Simulation summary

tetragonal MoAlSb (I4mm) by DFT-r2SCAN → energy of formation -0.15 eV per atom
rhombohedral Cs2Rb2KCuBi2 (R-3m) by DFT-r2SCAN → energy of formation -0.41 eV per atom
cubic Mg2SnS4 (Fd-3m) by DFT-PBEsol → energy of formation -0.98 eV per atom
tetragonal ordered Sr0.2Ca0.8Ag (P4/mmm) by BLYP (remark: doubtful: it includes the strain energy of another functional's geometry) → energy of formation -0.45 eV per atom
monoclinic TlCr3Se5 (C2/m) by DFT-r2SCAN → energy of formation -0.81 eV per atom
orthorhombic CsNdCdTe3 (Cmcm) by r2SCAN+rVV10 → energy of formation -1.32 eV per atom
tetragonal YRhIrGe2 (I-4m2) by DFT-r2SCAN → energy of formation -0.90 eV per atom
orthorhombic Nb12RuAl3 (Pmmm) by DFT-r2SCAN → energy of formation -0.25 eV per atom
tetragonal YZnPO (P4/nmm) by r2SCAN+rVV10 → energy of formation -2.08 eV per atom
rhombohedral rhenium hexachloride (ReCl6) (R-3) by r2SCAN+rVV10 → energy of formation -0.81 eV per atom
garnet Li3Nd3W2O12 by DFT-r2SCAN → energy of formation -2.96 eV per atom
tetragonal CsAgSe (P4/nmm) by DFT-r2SCAN → energy of formation -0.78 eV per atom
tetragonal LuAu2 (I4/mmm) by DFT-r2SCAN → energy of formation -0.92 eV per atom
La3GaO6 (Ia-3), no spin by r2SCAN+rVV10 → energy of formation -3.11 eV per atom
triclinic Pb8La4V5S22 (P-1) by r2SCAN+rVV10 → energy of formation -1.34 eV per atom
tetragonal Re4Fe2PtPd3 (P4mm) by PET-OMat-S (machine-learned potential) → energy of formation 0.27 eV per atom
orthorhombic ordered In0.4Al0.6P0.8As0.2 (Imm2) by DFT-PBEsol → energy of formation -0.41 eV per atom
LaGeTeO6 (P312) by DFT-r2SCAN → energy of formation -2.02 eV per atom
Y2ZnIn (P4/mmm) by DFT-r2SCAN → energy of formation -0.52 eV per atom
trigonal Mg7Al13 (P-3m1) by DFT-r2SCAN → energy of formation 0.02 eV per atom
orthorhombic Pt3CuZn4 (Cmcm) by DFT (LDA) (remark: doubtful: it includes the strain energy of another functional's geometry) → energy of formation -0.53 eV per atom
tetragonal Sc2Ni2Pd (P4/mbm) by DFT-r2SCAN → energy of formation -0.56 eV per atom
Nb18Si6C5S (C2/m), no spin by DFT-r2SCAN → energy of formation -0.69 eV per atom
cubic Ti8Pt8InSi7 (F-43m) by DFT-PBEsol → energy of formation -0.91 eV per atom